First-principles data

r2SCAN predicts that tetragonal Ti2Ga2Al3Ge (space group P-4m2, No. 115) has a shear modulus of 97 GPa and a Young's modulus of 227 GPa.
r2SCAN gives epsilon-Au3In a shear modulus of 16 GPa and a Young's modulus of 47 GPa.
PBE gives orthorhombic CeTi2N4 (space group Cmcm, No. 63) a shear modulus of 118 GPa and a Young's modulus of 295 GPa.
PBE gives Tm2MgS4 (space group Fd-3m) a shear modulus of 26 GPa and a Young's modulus of 69 GPa.